With HSE06, we obtain for Rb₂NaAu₃Sb₂ in R3̄m a calculated minimum direct band gap of 1.45 eV. Calculations on Rb2BeP2 in Cmc21 with r2SCAN yield a formation energy from the elements of -0.5 eV per atom. Experiment gives ZnS (F-43m) a thermal conductivity of 26.5 W/(m K) (zincblende, 273 K). With PBEsol, we obtain for zinc-blende ZnS in F4̄3m an average κL at 300 K of 41.88 W m-1 K-1 and a mean phonon thermal conductivity κph at 300 K, excluding phonon-isotope scattering of 48.41 W m-1 K-1. Calculations on a sheet of BN in P-6m2 (2 layers) with rVV10 yield a cleavage energy of 0.5 J/m^2.